Computed values

[RPA@r2SCAN] LaRhTe in F-43m: enthalpy of formation = -1.16 eV per atom
[r2SCAN+U] MgMnO4 in C2221: mean Bader basin volume V_Bader of Mg = 4.7 Å3, mean Bader basin volume V_Bader of Mn = 7.3 Å3, mean Bader basin volume V_Bader of O = 14.9 Å3